Simulation summary

Calculations on ScAlN2 in P4/mmm (+3.6% uniaxial strain along [110]) with DFT (LDA) yield a directionally averaged hole effective mass (harmonic mean) of 0.270 m₀, an energy relative to the unstrained structure of 12.98 meV per atom and an axial stress under uniaxial loading (tensile positive) of 11.27 GPa.
With vdW-DF-cx, we obtain for delafossite CuLaO2 in R-3m (remark: doubtful) a directionally averaged hole effective mass (harmonic mean) of 1.919 m₀.
Calculations on LiGaS2 (lithium gallium disulfide) in I-42d with DFT (PBEsol) yield a directionally averaged hole effective mass (harmonic mean) of 0.583 m₀, a Voigt–Reuss–Hill shear modulus of 21.48 GPa, a Young's modulus E in the Hill approximation of 55.97 GPa, a stiffness matrix element C11 of 66.71 GPa and a stiffness matrix element C12 of 30.85 GPa.
With r²SCAN+D3(BJ), we obtain for ZnSn3O4 in P4mm a directionally averaged hole effective mass (harmonic mean) of 0.850 m₀.
Calculations on CdPb3O4 in P4mm with rev-vdW-DF2 yield a directionally averaged hole effective mass (harmonic mean) of 0.875 m₀.
Calculations on a sheet of InS (+1.2% uniaxial strain along a shortest lattice vector) with DFT (PBEsol) (remark: doubtful) yield a directionally averaged hole effective mass (harmonic mean) of 3.981 m₀.
Calculations on ordered Zn2Ge0.5Si0.5O4 in I-4 (+2% [110] uniaxial strain, lateral dimensions fixed) with DFT (PBE) (remark: doubtful) yield a directionally averaged hole effective mass (harmonic mean) of 3.539 m₀.
Calculations on AlBNP in P3m1 (under uniaxial strain of +0.5% in the [11-20] direction) with DFT (PBE) yield a directionally averaged hole effective mass (harmonic mean) of 0.396 m₀, an energy relative to the unstrained structure of 0.284 meV per atom and an axial stress under uniaxial loading (tensile positive) of 1.667 GPa.
When GaP (F-43m) is measured, the hole mass is 0.5 m_e (298 K). Calculations on GaP (gallium monophosphide) with DFT (PBEsol) yield a directionally averaged hole effective mass (harmonic mean) of 0.205 m₀.
Calculations on ordered Ga0.5Al0.5N in R3m (+1.6% biaxial strain parallel to (0001)) with DFT (r2SCAN) yield a directionally averaged hole effective mass (harmonic mean) of 0.500 m₀, an energy relative to the unstrained structure of 8.181 meV per atom and a mean in-plane stress σ_∥ (positive = tensile) of 7.514 GPa.
With DFT (PBEsol), we obtain for Ca2TiSnO6 in Pmm2 (remark: doubtful) a directionally averaged hole effective mass (harmonic mean) of 1.587 m₀.
Calculations on InBr (indium monobromide) in Cmcm (constrained to the InI lattice) with MS2 yield a directionally averaged hole effective mass (harmonic mean) of 0.374 m₀.
Calculations on ordered Sn0.25Si0.75C in P-43m with DFT (PBEsol) yield a directionally averaged hole effective mass (harmonic mean) of 0.598 m₀, a Voigt–Reuss–Hill shear modulus of 147.7 GPa, a Young's modulus E in the Hill approximation of 354.3 GPa, a maximum zone-centre vibrational frequency of the computational cell of 781.9 1/cm, a mixing enthalpy with respect to F-43m SiC and F-43m SnC of 87.70 meV per atom and a Poisson's ratio (Voigt–Reuss–Hill average) of 0.199.
Calculations on TiCoAs in F-43m (on the lattice of TiCoSb) with WC yield a directionally averaged hole effective mass (harmonic mean) of 0.670 m₀ and a maximum site-projected spin moment of 0.000 Bohr magnetons.
With PBE+D3, we obtain for MgHgZnTe3 in P3m1 a directionally averaged hole effective mass (harmonic mean) of 0.096 m₀.
Calculations on fluorite cadmium difluoride (+0.8% biaxial strain parallel to (001)) with DFT (r2SCAN) (remark: doubtful) yield a directionally averaged hole effective mass (harmonic mean) of 2.707 m₀.
Calculations on zinc-blende boron monophosphide (under 4 GPa) with GFN1-xTB (tight binding) yield a directionally averaged hole effective mass (harmonic mean) of 0.240 m₀.
Calculations on ZrSi3O8 in P3 (under 1.5 GPa) with LAK yield a directionally averaged hole effective mass (harmonic mean) of 2.470 m₀.
With GLLB-SC, we obtain for O3-sodium cobalt oxide in R-3m (remark: doubtful) a directionally averaged hole effective mass (harmonic mean) of 3.902 m₀.
With mBJ, we obtain for CuPt-ordered InGaP2 in R3m (+0.75% biaxial strain in the (0001) plane) a directionally averaged hole effective mass (harmonic mean) of 0.263 m₀.
Calculations on ordered LuAl0.75Ga0.25O3 in R3 with DFT (PBE) yield a directionally averaged hole effective mass (harmonic mean) of 1.671 m₀ and a mixing enthalpy with respect to R32 LuAlO3 and R32 LuGaO3 of -0.241 meV per atom.
Calculations on SiGeS4 in Pbcm (2 + 2 superlattice) with r²SCAN+D3(BJ) yield a directionally averaged hole effective mass (harmonic mean) of 1.650 m₀.
With DFT (PBEsol), we obtain for Li8SeO3 in Pm-3m (remark: doubtful) a directionally averaged hole effective mass (harmonic mean) of 0.914 m₀.
With RPBE+D3, we obtain for Na2BiSbO4 in P1 a directionally averaged hole effective mass (harmonic mean) of 1.230 m₀.